compound & space group & method & remark & formation energy [eV/atom] \\
\hline
HfPdPtZn & I$\bar{4}$m2 & revTPSS & doubtful: it includes the strain energy of another functional's geometry & -0.82 \\
ScSiSr & P4/nmm & r²SCAN & - & -0.57 \\
AlCrMoO$_6$ & P4$_2$nm & r²SCAN+U & - & -2.43 \\
Al$_7$Ho$_3$Pt$_4$ & C2/m & r²SCAN & - & -1.09 \\
Cs$_2$I$_6$Mn & Fm$\bar{3}$m & optB86b-vdW & doubtful: it includes the strain energy of another functional's geometry & -1.25 \\
CHfSZr & P$\bar{6}$m2 & PET-OMAD-S (machine-learned potential) & - & -1.48 \\
Sr2TiSiO6 & P21/c & r²SCAN+rVV10 & - & -3.34 \\
Ba4Au3Si20 & Pm-3n & r²SCAN & - & -0.33 \\